Simulation summary

CsTlCl$_{3}$ (cesium thallium trichloride) (I4/m, #87) by r2SCAN+rVV10 -> conduction-band density-of-states effective mass 1.1 m₀, conduction band effective density of states N$_{c}$ at 300 K 3e+19 cm^-3, energy separation to the next conduction band 3.87 eV, effective hole mass 0.70 m₀, density-of-states mass m$_{d}$* for holes 1.4 m₀, N$_{v}$ at 300 K 4e+19 cm^-3
tetragonal arsenic pentoxide by r²SCAN -> conduction-band density-of-states effective mass 0.40 m₀, conduction band effective density of states N$_{c}$ at 300 K 6.3e+18 cm^-3, energy separation to the next conduction band 2.00 eV, effective hole mass 5.1 m₀, density-of-states mass m$_{d}$* for holes 4.5 m₀, N$_{v}$ at 300 K 2.4e+20 cm^-3
SrY$_{2}$S$_{4}$ (Pnma, #62) by r²SCAN -> conduction-band density-of-states effective mass 0.64 m₀, conduction band effective density of states N$_{c}$ at 300 K 1.3e+19 cm^-3, energy separation to the next conduction band 0.24 eV, effective hole mass 1.0 m₀, density-of-states mass m$_{d}$* for holes 1.4 m₀, N$_{v}$ at 300 K 4.4e+19 cm^-3
YCoF$_{5}$ (C2/c, #15) by r2SCAN+U -> conduction-band density-of-states effective mass 25 m₀, conduction band effective density of states N$_{c}$ at 300 K 3.1e+21 cm^-3, ΔE to next CB (same spin) 0.99 eV, effective hole mass 42 m₀, density-of-states mass m$_{d}$* for holes 21 m₀, N$_{v}$ at 300 K 2.4e+21 cm^-3
SnReO$_{4}$Cl (Pmn2$_{1}$, #31) by r2SCAN+rVV10 -> conduction-band density-of-states effective mass 6.4 m₀, conduction band effective density of states N$_{c}$ at 300 K 4e+20 cm^-3, energy separation to the next conduction band 0.00 eV, effective hole mass 8.2 m₀, density-of-states mass m$_{d}$* for holes 14 m₀, N$_{v}$ at 300 K 1.3e+21 cm^-3
Rb$_{2}$PbZr$_{3}$O$_{8}$ (R3m, #160) by r²SCAN -> conduction-band density-of-states effective mass 5.1 m₀, conduction band effective density of states N$_{c}$ at 300 K 2.9e+20 cm^-3, energy separation to the next conduction band 0.00 eV, effective hole mass 3.3 m₀, density-of-states mass m$_{d}$* for holes 9.0 m₀, N$_{v}$ at 300 K 6.7e+20 cm^-3
NiVO(PO4)2 (Pnma) by r2SCAN+U -> conduction-band density-of-states effective mass 16 m₀, conduction band effective density of states N$_{c}$ at 300 K 1.6e+21 cm^-3, ΔE to next CB (same spin) 0.00 eV, effective hole mass 6.8 m₀, density-of-states mass m$_{d}$* for holes 6.0 m₀, N$_{v}$ at 300 K 3.7e+20 cm^-3
C$_{6}$H$_{6}$BBrO$_{2}$ (bromophenylboronic acid) (P$\bar{1}$, #2) by r2SCAN+rVV10 -> conduction-band density-of-states effective mass 2.8 m₀, conduction band effective density of states N$_{c}$ at 300 K 1.2e+20 cm^-3, energy separation to the next conduction band 0.01 eV, effective hole mass 2.4 m₀, density-of-states mass m$_{d}$* for holes 4.0 m₀, N$_{v}$ at 300 K 2e+20 cm^-3